Rb2LiIrF6 (Fm-3m) / HSE06 / theoretical min. direct gap: 4.52 eV / theoretical Eg^SOC: 4.24 eV / theoretical minimum direct band gap with spin-orbit coupling: 4.24 eV
AgPu2O8 (C2/m) / HSE06 / theoretical min. direct gap: 1.76 eV
A-site-ordered perovskite DyCu3Fe4O12 / HSE06 (remark: 4f levels left out) / theoretical min. direct gap: 2.06 eV
Sr(SCN)2 (C2/c) / GW (G0W0 from r²SCAN) / theoretical min. direct gap: 6.67 eV / quasiparticle residue at the top of the valence band: 0.79 / renormalisation factor Z at the conduction-band minimum: 0.82 / theoretical Eg^SOC: 6.59 eV / theoretical minimum direct band gap with spin-orbit coupling: 6.67 eV
CaYAuS3 (Cmcm) / r²SCAN / theoretical min. direct gap: 1.90 eV / theoretical Eg^SOC: 1.86 eV
KFeSe2 (C2/c) / HSE06 / theoretical min. direct gap: 2.20 eV
K2LiBP2O8 (P21/c) / r²SCAN / theoretical min. direct gap: 6.24 eV
Li6Ru2O7 (P-1) / HSE06 / theoretical min. direct gap: 0.99 eV